Simulation summary

Crystal & Space group & Theory & Result \\
\hline
Ca2SbSe & C2/m & r2SCAN+rVV10 & reflectance trough wavelength 510 nm; R at the reflectance dip 16 % \\
Yb2AmTaO6 & P21/c & r2SCAN meta-GGA & worst-axis ρ$_{0λ}$ 267 ×10⁻¹⁶ Ω m²; spin polarization of the current 100 % \\